Compound & Symmetry & Case & Theory & Remark & Result \\
\hline
ZnNiPtO4 & Imma & at 600 K & r2SCAN+U & - & third-order force as a percentage of the second-order force for classical thermal displacements 21; percent 4-phonon contribution to τ⁻¹ of heat-carrying phonons 10; percentage of lattice thermal conductivity from wave-like tunnelling 3 \\
Hf2ScNb5C8 & Cmmm & far pair & r2SCAN+SOC & doubtful: it includes the strain energy of another functional's geometry & defect–defect interaction energy (negative if attractive) 0.059 eV \\
HfGeO$_4$ & Cmmm, no. 65 & (100) biaxial strain, ε = -2.4% & r2SCANh & - & lowest photon energy hν with α ≥ 10 μm⁻¹ 6.404 eV; 589 nm reflectivity 11.12 %; RI at 589 nm 2.001; 589 nm extinction coefficient 0.000; RI at 193 nm 2.419; 193 nm extinction coefficient 0.154 \\
P$\bar{3}$m1 SrZn$_2$As$_2$(0001) on top of R$\bar{3}$m RbErS$_2$(0001) & - & - & r2SCAN+rVV10 & - & ideal work of separation (W$_{sep}$) 0.26 J m-2; shortest interatomic distance across the interface 3.63 Å; interface dipole Δ 1.72 eV \\
Ir$_2$PdGa$_3$ & P4/mmm, no. 123 & (101) slab, film thickness 11.2 Å & hybrid DFT (HSE06) & doubtful: it includes the strain energy of another functional's geometry & specific surface energy 1.85 J m-2 \\
Ba$_3$Lu$_4$O$_9$ & R3, no. 146 & H at an interstitial site (H$_{i}$), in the growth limit that most favours this defect & r2SCAN with HSE06 band edges & - & formation energy with the Fermi level at midgap 0.96 eV \\
CuHgPO$_4$ & C2/m, no. 12 & - & DFT (r2SCAN) & - & maximum local spin magnetic moment μ$_{spin}$ within a sphere 0.68 Bohr magnetons \\
NbCrN/3C-SiC(001) & - & - & DFT (r2SCAN) & - & interface energy per unit area 0.54 J m-2 \\
beta-BaZn$_2$P$_2$ & - & - & hybrid DFT (HSE06) & - & high-frequency relative permittivity 9.72; refr. index 3.12; birefringence Δn 0.189; reflectivity below the band gap 0.265; high-frequency polarizability α$_∞$ 18.9 Å³ per formula unit \\
Heusler Fe$_2$TiGe & - & - & LC-ωPBE & doubtful: differences from other cells or methods may come from unequal k-meshes, smearings or other settings & calculated VBM–CBM gap 6.20 eV \\
C$_{10}$H$_6$I$_2$ & Cc, no. 9 & - & r2SCAN+rVV10 & - & 44 component of the elastic stiffness tensor in Voigt notation 12.0 GPa; 55 component of the elastic stiffness tensor in Voigt notation 8.3 GPa; 66 component of the elastic stiffness tensor in Voigt notation 3.5 GPa; 15 component of the elastic stiffness tensor in Voigt notation -5.7 GPa; 25 component of the elastic stiffness tensor in Voigt notation 4.5 GPa; 35 component of the elastic stiffness tensor in Voigt notation -1.3 GPa \\
C$_{15}$H$_{15}$N$_3$O$_5$Zn & P$\bar{1}$, no. 2 & - & r2SCAN+rVV10 & - & mean atoms-in-molecules (AIM) charge on N -1.34 e; mean atoms-in-molecules (AIM) charge on H 0.11 e; mean atoms-in-molecules (AIM) charge on Zn 1.37 e; mean atoms-in-molecules (AIM) charge on C 0.49 e; mean atoms-in-molecules (AIM) charge on O -1.27 e \\
HgAuBr$_4$ & C2/c, no. 15 & - & r2SCAN+rVV10 & - & electron effective mass along b 1.8 m_0; electron m* (∥ a) 3.0 m_0 \\
Na$_3$MgIn$_3$Cl$_8$ & R$\bar{3}$m, no. 166 & - & r2SCAN+rVV10 & - & ΔE(VB1–VB2) 0.00 eV \\
GeMoO4 & I41md & - & r2SCAN+U & - & occupation n_2p per O atom 5.0; occupied O 2p band center relative to the valence band maximum -4.40 eV \\
CaWO4 & I41/a & N on O's site & r2SCAN with HSE06 band edges & - & unpaired-spin count for q = +3 0.00; unpaired-spin count for q = +2 1; unpaired-spin count for q = +1 0.00; unpaired-spin count for q = 0 1; unpaired-spin count for q = -1 0.00 \\
ordered Zr$_{0.5}$Ti$_{0.5}$Fe & Fm$\bar{3}$m, no. 225 & - & DFT (r2SCAN) & - & volume magnetization μ$_{0M}$ 0.27 T; degree of spin polarisation at the Fermi energy -27 % \\
AgMg$_2$GaTe$_4$ & I$\bar{4}$2m, no. 121 & hole carriers & r2SCAN + spin-orbit coupling & - & Seebeck coefficient at 300 K and a carrier concentration of 1e+18 cm⁻³ 477 uV/K; Seebeck coefficient at 300 K and a carrier concentration of 1e+19 cm⁻³ 289 uV/K; Seebeck coefficient at 300 K and a carrier concentration of 1e+20 cm⁻³ 139 uV/K; Seebeck coefficient at 300 K and a carrier concentration of 1e+21 cm⁻³ 44 uV/K \\
PrTeCl & P4/nmm, no. 129 & - & r2SCAN + spin-orbit coupling & The undoped crystal's own electrons and holes change the coefficient by 10 μV/K or more up to 10¹⁸ per cm³ at 600 K and up to 10¹⁹ at 900 K, and the second set's often at heavier doping and lower temperature too. Those values hang on the gap, and on giving electrons and holes the same relaxation time. r2SCAN usually makes a gap too narrow. In the DFT code and without spin-orbit coupling, HSE06 gives these bands a gap of 1.01 eV & S (undoped, 300 K) 28 uV/K; S (undoped, 600 K) -31 uV/K; S (undoped, 900 K) -54 uV/K \\
LaMg$_3$Pd$_2$ & P6/mmm, no. 191 & - & DFT (r2SCAN) & - & magnetic moment at the La site 0.11 Bohr magnetons; magnetic moment at the Pd site 0.04 Bohr magnetons \\
Ca$_2$Fe$_2$O$_5$ & Pnma, no. 62 & - & r2SCAN+U & - & mean atoms-in-molecules (AIM) charge on Ca 1.59 e; mean atoms-in-molecules (AIM) charge on Fe 1.82 e; mean atoms-in-molecules (AIM) charge on O -1.36 e \\
Li$_5$NiCl$_8$ & Cmmm, no. 65 & - & r2SCAN+U & - & mean combined spin moment of each Ni atom and the polarization it induces 1 Bohr magnetons \\
a-Zn$_{0.7}$Zr$_{0.3}$O$_{1.3}$ & - & - & r2SCAN+rVV10 & a learned potential made the glass & dens. 5.504 g cm⁻³; Young's modulus E 106.724 GPa; mean cation coordination number 4.800; average bond length 2.038 Å; E$_{form}$ -2.347 eV atom⁻¹ \\
K$_2$CdBr$_2$F$_2$ & I4/mmm, no. 139 & - & hybrid DFT (HSE06) & - & calculated VBM–CBM gap 4.70 eV \\